Formula, Symmetry, Method, Result
Ca2MgRuO6, C2/m, r2SCAN, magnitude of C_Q(Mg) 1.39 MHz; highest zero-field quadrupole resonance frequency of the Mg nuclei 0.416 MHz; V_zz at the Ru nucleus -2.80 ×10²¹ V/m²; quadrupole asymmetry parameter for ruthenium 0.23; magnitude of C_Q(Ru) 31.1 MHz; highest zero-field quadrupole resonance frequency of the Ru nuclei 9.24 MHz
Cs2K2OBr2, I4/mmm, r2SCAN+rVV10, magnitude of C_Q(K) 11.9 MHz; highest zero-field quadrupole resonance frequency of the K nuclei 6.01 MHz; V_zz at the O nucleus -0.95 ×10²¹ V/m²; quadrupole asymmetry parameter for oxygen 0.00; magnitude of C_Q(O) 0.586 MHz; highest zero-field quadrupole resonance frequency of the O nuclei 0.176 MHz